Pt2Ga3 (P-3m1), gallium-site tin (11-fold site), 16.7% Sn by r2SCAN+rVV10 → density of electronic states g(E) within roughly 0.4 eV on either side of the Fermi level 0.179 states/eV per atom
AgAsI2F6 (P2/m) by r2SCAN meta-GGA → E_form -1.66 eV/atom
WTe2 (R-3m), compare: structure by DFT (PBEsol) → V_PBEsol 25.53 Å³/atom, E_f (PBEsol) -0.081 eV/atom; vs measured: WTe2 (Pmn21): formation enthalpy = -38 kJ/mol (single crystal, 298.15 K, fluorine combustion calorimetry)
3C-SiC (F-43m), +4.5% biaxial strain in the (110) plane by GFN1-xTB (tight binding) → electron band mass 0.45 m₀; vs measured: unstrained SiC (zincblende, F-43m): electron mass = 0.31 m_e
α-LiAlO2 (R-3m) by DFT (PBE) → low-frequency dielectric constant 12.4
Ag3AuTe2 (I4132) by r2SCAN+rVV10 with independent particles and HSE06's gap, at long wavelengths → IPA birefringence Δn(0) in the static limit 0.000
monteponite (CdO) by DFT (PBE) → magnetization M 0.00 μ_B/atom
CeIrPb (P-62m) by r2SCAN meta-GGA → largest atomic magnetic moment 0.84 μ_B, magnetization 0.00 T, Fermi-level spin polarization magnitude 0.0 %
C49 ZrSi2 (010) surface by r2SCAN+rVV10 → vacuum work function 4.28 eV; vs measured: ZrSi2 (Cmcm): work function = 3.9 eV
Ti2RuAl5 (P4/mmm) by DFT (PBEsol) → bulk elastic modulus 128 GPa
LiTaN2 (R-3m) by r2SCAN+rVV10, averaged at 300 K → mean hole effective mass mh* 0.84 m₀
YAlN2 (P3m1), -3% biaxial strain in the (0001) plane by GW (G₀W₀@PBE) → calculated VBM–CBM gap 2.64 eV
Ta2CuSnAs4 (I-42m) by r2SCAN meta-GGA → E_form 0.14 eV/atom
cubic YSn3 by DFT (PBEsol) → volume 25.1 Å³/atom
NaBeAs (P4/nmm) by HSE06 hybrid DFT → magnetization M 0.00 μ_B/atom
HfZrSe2Te2 (Pm), nanosheet, 1 layer by PBE+D3(BJ) → cleaving energy 0.47 J/m²
Pa5Bi3 (P63/mcm) by r2SCAN+rVV10 → largest atomic magnetic moment 1.09 μ_B, magnetization 0.36 T, Fermi-level spin polarization magnitude 33 %, energetic preference for ferromagnetism over the lowest-lying alternative ordering 17 meV per magnetic atom
SrSbS2Cl (Pnma) by r2SCAN+rVV10 → bulk elastic modulus 35 GPa
NbV2B2 (P4/mbm) by r2SCAN meta-GGA → E_form -0.76 eV/atom
ThCu2Pb2 (P4/nmm) by DFT (PBEsol) → wavenumber of the lowest-lying optical phonon at the Brillouin zone centre (negative if imaginary) -43.07 cm-1
r-BS (R-3m), temperature: 300, carriers: holes, doping: 19 by r2SCAN's bands with HSE06's correction to the gap (without spin-orbit coupling) → calculated Eg of the input bands 2.95 eV
Li2PtSn (F-43m) by r2SCAN meta-GGA → E_form -0.69 eV/atom
AlB2P2As (I-4m2) by PET-OMAD-S (machine-learned potential) (remark: doubtful) → orientation-averaged phonon thermal conductivity at 300 K 109.6 W/mK, phonon thermal conductivity κph in the plane normal to c at 300 K 132.0 W/mK, lattice thermal conductivity (κxx + κyy + κzz)/3 at 300 K with one isotope per element 111.6 W/mK
ZrBrCl (P-6m2), temperature: 300 by r2SCAN+rVV10 → relative weight of four-phonon processes in the scattering of heat-conducting phonons at 300 K (r2SCAN Boltzmann transport) 4 %, phonon mean free path at 50% cumulative lattice thermal conductivity at 300 K (BTE, r2SCAN) 60.7 nm